Simulation summary

DFT (PBEsol) gives NiCoCu4Al6 in P2/m, no. 10 a cell volume V of 156.1 Å³ and a number of formula units Z of 1.

r²SCAN+SOC gives LuSn2 in Cmcm, no. 63 a cell volume V of 299.4 Å³, a number of formula units Z of 4 and a volume per atom of 24.95 Å³.

r2SCAN meta-GGA predicts that ferroelectric LiTaO3 in R3c, no. 161 has a cell volume V (hexagonal axes) of 315.4 Å³, a number of formula units Z of 6 and a volume per atom of 10.51 Å³.

DFT (PBEsol) predicts that SnTiVN4 in Cmc21 has a cell volume V of 282.9 Å³ and a number of atoms in the cell of 28.

DFT (PBEsol) gives Ta2InAl in I-4m2 a cell volume V of 142.4 Å³ and a number of atoms in the cell of 8.

HISS gives In2BiS in Fddd, no. 70 a cell volume V (32 atoms) of 836.9 Å³.

HSE06 hybrid DFT predicts that AlAgZn in P-6m2 has a cell volume V (Z = 1) of 50.56 Å³ and a volume per atom of 16.85 Å³.

optB86b-vdW predicts that PrN in R3m, no. 160 has a cell volume V (hexagonal axes) of 105.1 Å³, a number of atoms in the cell of 6 and a volume per atom of 17.52 Å³.

PBE+U gives Pb2FeTa6O18 in Cm a cell volume V (54 atoms) of 765.2 Å³.

r2SCAN meta-GGA gives Cs2ZnSnTeSe3 in Cm, no. 8 a cell volume V of 551.6 Å³ and a number of atoms in the cell of 16.

DFT (PBEsol) predicts that Ni9InSb2 in P-3m1 has a cell volume V of 148.9 Å³ and a number of atoms in the cell of 12.

r2SCAN meta-GGA gives Li6Nb4Mn5H30 in I4 a cell volume V (90 atoms) of 606.6 Å³.

DFT (PBE) predicts that ordered In0.5Al1.5O3 in R3, no. 146 has a cell volume V (hexagonal axes, 30 atoms) of 292.1 Å³.

r²SCAN+rVV10 gives MgHg2ZnGa6As6Se4 in Pm, no. 6 a cell volume V of 479.0 Å³, a number of formula units Z of 1 and a volume per atom of 23.95 Å³.

HSE06 hybrid DFT gives Li3Hg2In3Se3S5 in P1 a cell volume V of 397.2 Å³ and a number of formula units Z of 1.

HSE06 hybrid DFT predicts that BaIn in Cmcm, no. 63 (remark: doubtful: it relaxed to a cell whose proportions differ from the given one's by over 8%) has a cell volume V of 331.0 Å³, a number of atoms in the cell of 8 and a volume per atom of 41.37 Å³.

r2SCAN meta-GGA gives Cr5Ge in C2/m a cell volume V (Z = 2) of 162.6 Å³.

HSE06 hybrid DFT gives Li2Ti4O9 in P-3c1 a cell volume V of 299.7 Å³, a number of atoms in the cell of 30 and a volume per atom of 9.990 Å³.

TM gives Ti6In2Se in Fm-3m a cell volume V (Z = 4) of 668.3 Å³.

r²SCAN+rVV10 predicts that RuB in P-6m2 has a cell volume V of 20.00 Å³ and a number of atoms in the cell of 2.

r²SCAN+rVV10 predicts that WVSSe3 in P3m1 has a cell volume V of 118.1 Å³, a number of formula units Z of 1 and a volume per atom of 19.68 Å³.

r2SCAN meta-GGA predicts that CaNiN2 in C2/m, no. 12 has a cell volume V (Z = 6) of 341.3 Å³.

r2SCAN meta-GGA gives LiY2AlO in P4/mmm, no. 123 a cell volume V of 92.95 Å³ and a number of formula units Z of 1.

PET-OMat-S+D3(BJ) (machine-learned potential) predicts that CaHgSe2 in R-3m has a cell volume V (hexagonal axes) of 295.5 Å³, a number of formula units Z of 3 and a volume per atom of 24.63 Å³.